compound, space group, functional, result
Ru2Rh4Pd intermetallic, "R-3m, #166", r²SCAN, average atomic basin volume of ruthenium from Bader analysis 13.3 Å³; average atomic basin volume of rhodium from Bader analysis 13.9 Å³; average atomic basin volume of palladium from Bader analysis 14.4 Å³
C2H5F6N2Sb, "P2_1/c, #14", r2SCAN+rVV10, average atomic basin volume of antimony from Bader analysis 8.1 Å³; average atomic basin volume of carbon from Bader analysis 8.3 Å³; average atomic basin volume of nitrogen from Bader analysis 15.9 Å³; average atomic basin volume of hydrogen from Bader analysis 3.3 Å³; average atomic basin volume of fluorine from Bader analysis 15.5 Å³
ScZrNiRu intermetallic, "Pmmm, #47", r²SCAN, average atomic basin volume of scandium from Bader analysis 10.3 Å³; average atomic basin volume of zirconium from Bader analysis 13.8 Å³; average atomic basin volume of nickel from Bader analysis 18.6 Å³; average atomic basin volume of ruthenium from Bader analysis 23.0 Å³
YAuSnSe3, Pnma, r2SCAN+rVV10, average atomic basin volume of yttrium from Bader analysis 15.9 Å³; average atomic basin volume of gold from Bader analysis 24.6 Å³; average atomic basin volume of tin from Bader analysis 23.9 Å³; average atomic basin volume of selenium from Bader analysis 30.8 Å³
iridium silver boride (IrAgB), "Fdd2, #43", r²SCAN, average atomic basin volume of iridium from Bader analysis 17.0 Å³; average atomic basin volume of silver from Bader analysis 15.6 Å³; average atomic basin volume of boron from Bader analysis 6.9 Å³
magnesium nickel boride (MgNi3B), "Pm-3m, #221", r²SCAN, average atomic basin volume of magnesium from Bader analysis 5.5 Å³; average atomic basin volume of nickel from Bader analysis 14.3 Å³; average atomic basin volume of boron from Bader analysis 7.5 Å³
Mg2Zn6Ga intermetallic, "P-3m1, #164", r²SCAN, average atomic basin volume of magnesium from Bader analysis 7.0 Å³; average atomic basin volume of zinc from Bader analysis 18.3 Å³; average atomic basin volume of gallium from Bader analysis 23.5 Å³
PdPS (palladium phosphide sulfide), "Pbcn, #60", r2SCAN+rVV10, average atomic basin volume of palladium from Bader analysis 18.1 Å³; average atomic basin volume of phosphorus from Bader analysis 14.9 Å³; average atomic basin volume of sulfur from Bader analysis 21.4 Å³